Computed values

crystal; symmetry; case; experiment; theory; remark; result
CaN2Cl2; C2/m; -; -; rVV10; -; "shear modulus (Hill average) 5.63 GPa; Young's modulus (Hill average) 14.39 GPa; Poisson's ratio (Hill average) 0.278"
Cr2AgCu; P4/mmm; -; -; DFT (PBEsol); -; magnetic moment 0.0 μB per atom
Ba4Cu3SnO9; Pm-3n; -; -; DFT (r2SCAN); -; electron effective mass 0.72 electron masses
FeInGaF6; C2; -; -; r2SCAN+U; -; mean spins with what they induce (Fe) 4 μB
beta-Ba3Y(BO3)3; -; -; -; DFT (r2SCAN); -; isochoric specific heat at 298 K 0.410 J/(g K)
ordered In0.5Al0.5S; C2/m; -; -; r2SCAN+rVV10; -; "shear modulus 19.9 GPa; Young's modulus 49.4 GPa; Poisson ratio 0.24; density 3.44 g/cm³; hydrostatic bulk modulus 29.7 GPa; universal anisotropy index 1.6"
SrCa5P3At3; Cm; at 6 GPa; -; hybrid DFT (HSE06); -; theoretical band gap 2.1 eV
cubic BAs; F-43m; Si_As–V_As center; -; hybrid DFT (HSE06); Si_As–v_As(0) can rearrange into a lower defect; net spin moment (charge 0) 0 μB
molybdenite (MoS2); P63/mmc; Se_S–Ti_Mo center; -; hybrid DFT (HSE06); -; "binding energy (positive if they attract) (Fermi level at the valence band's top) -0.05 eV; binding energy (positive if they attract) (Fermi level at mid-gap) -0.02 eV; binding energy (positive if they attract) (Fermi level at the conduction band's bottom) -0.02 eV; binding energy (positive if they attract) (between neutral defects) -0.05 eV"
chalcopyrite AgInS2; -; under biaxial strain of +0.75% in the (001) plane; unstrained AgInS2 (chalcopyrite, I-42d): band gap 1.9 eV (direct, at unspecified low temperature, electroreflectance); PBE0-1/3; -; theoretical smallest direct gap 2.781 eV
BaNi3Si2; C2/m; -; -; DFT (r2SCAN); -; "plasma frequency 3.00 eV; rms Fermi velocity 3.09 ×10⁵ m/s; resistivity times mean free path 18.5 ×10⁻¹⁶ Ω m²; lowest plasma frequency 1.94 eV; highest plasma frequency 3.80 eV; resistivity times mean free path along best axis 13.0 ×10⁻¹⁶ Ω m²"
Ag2Ga2GeO6; C2/m; evaluated at temperature T = 300 K; -; DFT (r2SCAN); -; "lattice thermal conductivity (a) 15 W/(m K); lattice thermal conductivity (b) 14 W/(m K); lattice thermal conductivity (c) 22 W/(m K)"
ordered ZnTe0.375Se0.625; Cm; -; -; B3LYP; -; theoretical band gap 2.1 eV
amorphous Hf52Al35Ti13 oxide; -; -; -; r2SCAN+rVV10; a learned potential made the glass; density 7.09 g/cm³
Pb2EuAl3O8; Pn-3m; -; -; DFT (r2SCAN); -; "energy above hull 16 meV/atom; cohesive energy 5.65 eV/atom; density 6.02 g/cm³; formation energy with spin-orbit coupling -2.664 eV/atom"
Sc5Pt4Si; P4/mmm; -; -; PET-OMat-S (machine-learned potential); without LO-TO splitting; highest zone-center phonon 272 cm⁻¹
Cmc21 BaZnF4(110) on P42/mnm SnO2(101); -; -; -; r2SCAN+rVV10; -; "work of separation 1.44 J/m²; shortest distance across 1.91 Å; interface dipole -0.768 eV"
Fm-3m PtSn2(110) on Pm-3m ScPt(110); -; -; -; r2SCAN+rVV10; -; "work of separation 2.21 J/m²; shortest distance across 2.81 Å; contact potential 0.92 eV"
Cs2Li2PaSe4; C2/m; -; -; r2SCAN+rVV10; -; "energy above hull 0.0 meV/atom; cohesive energy 4.11 eV/atom; density 5.19 g/cm³; formation energy with spin-orbit coupling -1.608 eV/atom"
Sn3AsSe2; I4/mmm; -; -; r2SCAN+rVV10; -; "reflectance (450 nm) 66 %; reflectance (550 nm) 69 %; reflectance (633 nm) 65 %; reflectance (650 nm) 65 %"
Sc2AgZn6; P6/mmm; -; -; DFT (r2SCAN); -; "interband ε2 (3 eV) 17; interband ε2 (5 eV) 7.0"
γ-Nb4N3; I4/mmm; -; -; DFT (PBEsol); -; volume 12 Å³ per atom
La3Ga5SiO14; P3; -; La3Ga5SiO14 (P321): static permittivity 18.15 (single crystal, in the basal plane, 300 K, at 6.9 GHz); DFT (r2SCAN); -; static dielectric constant 26
FeRuIr2; P4/mmm; -; -; r2SCAN with spin–orbit coupling; -; "magnetic anisotropy constant -5.22 MJ/m³; magnetic anisotropy energy -1.8 meV per magnetic atom"